Calculated properties

r2SCAN+rVV10 run on Sn(110)/ThN(111) interface finished: work of separation = 2.39 J/m², shortest distance across = 3.16 Å, contact potential = 0.853 eV
a dielectric-dependent hybrid + spin-orbit coupling run on KNb0.5Ta0.5O3/KTaO3 heterojunction grown on KTaO3(001) (remark: this method failed a lab check: barrier for electrons) finished: electron barrier from the first layer into the second = 0.370 eV
HSE06 + spin-orbit coupling run on gallium(II) sulfide (space group P-6m2, hexagonal), valence-band holes finished: Seebeck coefficient at 900 K (doping 1e+18 per cm³) = 617 μV/K, Seebeck coefficient at 900 K (doping 1e+19 per cm³) = 419 μV/K, Seebeck coefficient at 900 K (doping 1e+20 per cm³) = 223 μV/K
r2SCAN with HSE06 band edges run on Sr2DyNbO6 (space group P21/c), Li on Sr's site finished: zero phonon line (electron capture at charge 0) = 3.84 eV, relaxation energy (electron capture at charge 0) = 1.35 eV, mean phonon energy (electron capture at charge 0) = 54 meV, lower bound on the Huang Rhys factor (electron capture at charge 0) = 24.9, classical barrier to nonradiative capture (electron capture at charge 0) = 1.15 eV, emission peak if radiative (electron capture at charge 0) = 2.49 eV
r2SCAN+rVV10 with HSE06 band edges run on MgBr2 on Mo0.75W0.25Se2 finished: electron barrier from the lower sheet into the upper = 1.59 eV
r2SCAN run on Ti2V3Mo4 (space group P-3m1, trigonal) finished: mean Bader basin volume (Ti) = 10.2 Å³, mean Bader basin volume (V) = 12.1 Å³, mean Bader basin volume (Mo) = 19.3 Å³
r2SCAN+rVV10 run on InGaSb2 (space group I-42d) finished: thermal expansion at 300 K (a) = 6.5 ppm/K, thermal expansion at 300 K (b) = 6.5 ppm/K, thermal expansion at 300 K (c) = 5.7 ppm/K
HSE06 run on SbAs2 (space group C2/m) finished: calculated band gap = 0.0 eV